| crystal | symmetry | system | theory | remark | result |
|---|---|---|---|---|---|
| GeSn4C | Cm | at 1.5 GPa | LAK | - | density of states within about 0.2 eV of the Fermi level 0.110 states/eV per atom |
| titanium hafnium antimonide (TiHfSb) | I4/mmm | on the lattice of TiTaSb | r²SCAN | - | density of states within about 0.2 eV of the Fermi level 0.882 states/eV per atom |
| Co-Ga-Al compound Co₆Ga₂Al | C2/m | - | GGA-PBEsol | - | density of states within about 0.2 eV of the Fermi level 1.087 states/eV per atom; spin polarisation near the Fermi level -64.82 %; largest spin moment on one atom 1.335 μB |
| Sc3HfN4 | Cmmm | -2% uniaxial strain along [001] | r²SCAN | - | density of states within about 0.2 eV of the Fermi level 0.136 states/eV per atom; energy relative to the unstrained cell 6.466 meV/atom; uniaxial stress, positive in tension -9.034 GPa |
| Ba₂Sc₂P₂C | I4/mmm | - | r²SCAN | - | density of states within about 0.2 eV of the Fermi level 0.079 states/eV per atom; shear modulus (Hill average) 34.93 GPa; Young's modulus (Hill average) 84.01 GPa; elastic constant C11 155.0 GPa; elastic constant C12 38.95 GPa; elastic constant C13 11.88 GPa |
| TaTiSi2 | Pmn21 | on the lattice of ZrTiSi2 | rMS-RPBEl | - | density of states within about 0.2 eV of the Fermi level 0.546 states/eV per atom |
| Zr2FeZn | P4/mmm | - | r²SCAN | - | density of states within about 0.2 eV of the Fermi level 0.695 states/eV per atom; mean Fermi velocity 3.133 10⁵ m/s; spin polarisation near the Fermi level -2.43 %; shear modulus (Hill average) 36.82 GPa; Young's modulus (Hill average) 99.15 GPa; elastic constant C11 168.2 GPa |
| ZrPtAl | P-62m | -3% uniaxial strain along [1-100], other dimensions held | r²SCAN | doubtful: the average over energy may be far from the value at the Fermi level itself, and can even change the other way | density of states within about 0.2 eV of the Fermi level 0.607 states/eV per atom |
| AuAg | P-3m1 | - | OFR2 | - | density of states within about 0.2 eV of the Fermi level 0.284 states/eV per atom; mean Fermi velocity 12.81 10⁵ m/s |
| Ru3Co2Ni | P3m1 | (11-20) surface, 5.3 Å film | GGA-PBEsol | - | density of states within about 0.2 eV of the Fermi level 1.355 states/eV per atom; spin polarisation near the Fermi level -30.00 %; largest spin moment on one atom 1.906 μB |
| magnesium manganese nickel nitride (MgMnNi₂N) | P4/mmm | - | LDA+SOC | - | density of states within about 0.2 eV of the Fermi level 0.825 states/eV per atom; largest spin moment on one atom 1.121 μB; largest orbital moment on one atom, in size 0.060 μB |
| titanium zinc telluride (Ti₆ZnTe₂) | P6̄2m | - | AM05 | doubtful: the average over energy may be far from the value at the Fermi level itself, and can even change the other way | density of states within about 0.2 eV of the Fermi level 0.872 states/eV per atom |
| L12 NbCo₃ | Pm3̄m | - | GGA-PBEsol | - | density of states within about 0.2 eV of the Fermi level 0.971 states/eV per atom; mean Fermi velocity 2.691 10⁵ m/s |
| Nb-Al compound Nb₅Al | Cmmm | (0 1 0) slab, 6.8 Å film | HSE | - | density of states within about 0.2 eV of the Fermi level 1.105 states/eV per atom |
| Pt-Ni-Cu-Al compound Pt₂NiCuAl₂ | R3m | +6.75% shear strain between [1-100] and [11-20] | r²SCAN | - | density of states within about 0.2 eV of the Fermi level 0.473 states/eV per atom; energy relative to the unstrained cell 1.342 meV/atom; shear stress 0.413 GPa |
| hafnium vanadium nickel silicide (HfVNi₄Si₄) | Cmmm | - | DFT-LDA | - | density of states within about 0.2 eV of the Fermi level 0.684 states/eV per atom |
| Fe-Co-Pd compound FeCo₂Pd₅ | Cmmm | - | HISS | - | density of states within about 0.2 eV of the Fermi level 0.289 states/eV per atom; spin polarisation near the Fermi level -31.61 %; largest spin moment on one atom 3.575 μB |
| Rh-Ni-Cu-Al compound RhNi₃Cu₃Al | R3m | - | GGA-PBEsol | - | density of states within about 0.2 eV of the Fermi level 0.802 states/eV per atom |
| mercury tin selenide (HgSnSe) | Cmme | -2% biaxial strain in the (001) plane | HSE | - | density of states within about 0.2 eV of the Fermi level 0.108 states/eV per atom |
| Ti₆CSb₂ | P6̄2m | - | r2SCAN-L | - | density of states within about 0.2 eV of the Fermi level 0.917 states/eV per atom |
| Ba-Ag compound Ba₃Ag₅ | - | film with its surfaces parallel to the (110) planes, about 9 Å thick | GGA-PBEsol | - | density of states within about 0.2 eV of the Fermi level 0.574 states/eV per atom |
| TiN | P-62m | - | WC | - | density of states within about 0.2 eV of the Fermi level 0.869 states/eV per atom |
| Sc2ZrN2 | R-3m | (11-20) surface, 8.0 Å film | r2SCAN+SOC | - | density of states within about 0.2 eV of the Fermi level 0.699 states/eV per atom |
| Ni₃In₂Se₂ shandite | - | -2.25% biaxial strain in the (11-20) plane, other dimensions held | HSE | - | density of states within about 0.2 eV of the Fermi level 0.254 states/eV per atom; energy relative to the unstrained cell 10.68 meV/atom; mean in-plane stress, positive in tension -4.704 GPa |